Simulation summary

r²SCAN run on SrAu2GeS2Se2 in P1 finished: unit cell volume = 427.2 Å³, number of atoms in the cell = 16
r²SCAN run on HfTi2Ga4 in Immm finished: unit cell volume = 229.4 Å³, number of atoms in the cell = 14, volume per atom = 16.39 Å³
HSE06 run on Ru3Ga2B2 in Cmmm finished: unit cell volume = 156.8 Å³, number of atoms in the cell = 14
PET-OMAD-S (machine-learned potential) run on In2PAs in I-42d finished: unit cell volume = 428.3 Å³, number of formula units Z = 4, volume per atom = 26.77 Å³
r²SCAN+SOC run on WGa2 in R-3m finished: unit cell volume (hexagonal axes) = 297.7 Å³, number of atoms in the cell = 18
r²SCANh run on Re3CoOs in P21/m finished: unit cell volume = 137.0 Å³, number of formula units Z = 2
GGA-PBE run on HfZrS4 in P-4m2 finished: unit cell volume (6 atoms) = 123.8 Å³
PBE+D3(BJ) run on Re2S2SeTe in P3m1 finished: unit cell volume = 112.9 Å³, number of formula units Z = 1
GGA-PBE run on SnSrNb2O6 in P4/mmm finished: unit cell volume (10 atoms) = 133.6 Å³, volume per atom = 13.36 Å³
EAM (force field) run on Fe2Co6PdPtNi6 in I4mm finished: unit cell volume (32 atoms) = 367.3 Å³
MACE-MPA-0 (machine-learned potential) run on Cs2Sn2Cl3Br3 in Cm finished: unit cell volume = 782.2 Å³, number of formula units Z = 2, volume per atom = 39.11 Å³
r²SCAN+rVV10 run on NiV2O6 in P-1 finished: unit cell volume (Z = 3) = 285.1 Å³
r²SCAN run on Sr2ErBiO6 in P21/c finished: unit cell volume (20 atoms) = 293.0 Å³, volume per atom = 14.65 Å³
GGA-PBEsol run on Ta4Nb2C5 in C2/m finished: unit cell volume = 260.4 Å³, number of atoms in the cell = 22
r²SCAN+rVV10 run on Th3ZrSb5 in P63/mcm finished: unit cell volume = 489.1 Å³, number of formula units Z = 2, volume per atom = 27.17 Å³
PET-MAD-S 1.6 (machine-learned potential) run on Zr3AlP in Cmcm finished: unit cell volume (20 atoms) = 412.5 Å³
MACE-MPA-0 (machine-learned potential) run on CsHgTlCl6 in P312 finished: unit cell volume (Z = 1) = 339.3 Å³
HSE06 run on Mg2RhSnSbO8 in C2 finished: unit cell volume = 305.0 Å³, number of formula units Z = 2
r²SCAN run on V12AlSn3 in Pmmm finished: unit cell volume = 235.8 Å³, number of formula units Z = 1
HSE06 run on MgCd2Hg2Se5 in I-4m2 finished: unit cell volume = 572.8 Å³, number of formula units Z = 2
GGA-PBEsol run on palladium (Pd) in Fm-3m finished: unit cell volume = 58.45 Å³, number of atoms in the cell = 4
GGA-PBEsol run on B2Al4As5P in P3m1 finished: unit cell volume = 232.4 Å³, number of formula units Z = 1
GGA-PBEsol run on BaHfPb2O6 in F-43m finished: unit cell volume (Z = 4) = 589.5 Å³
rVV10 run on AuHS in Aem2 finished: unit cell volume (Z = 4) = 222.8 Å³